With hybrid DFT (HSE06), we obtain for Mg on Hf's site next to S on O's site in monoclinic HfO2 [P21/c] (remark: Mg_Hf–S_O(+4) may not be converged) a spin magnetic moment in the +4 charge state of 0 μ_B.
With hybrid DFT (HSE06), we obtain for the vacancy–Al complex (Vac$_{O}$–Al$_{Ga}$) in monoclinic Ga$_2$O$_3$ (remark: Al_Ga–v_O(+2) has rearranged away from the named sites) a spin magnetic moment in the +2 charge state of 0 μ_B.
With hybrid DFT (HSE06), we obtain for the Ge–Ca complex (Ge$_{Zr}$–Ca$_{Zr}$) in monoclinic ZrO$_2$ (remark: the host may rearrange around Ca_Zr–Ge_Zr(0)) a spin magnetic moment in the 0 charge state of 0 μ_B.
Calculations on the Ga–C complex (Ga$_{Al}$–C$_{O}$) in alpha-Al$_2$O$_3$ with hybrid DFT (HSE06) yield a spin magnetic moment in the 0 charge state of 2 μ_B.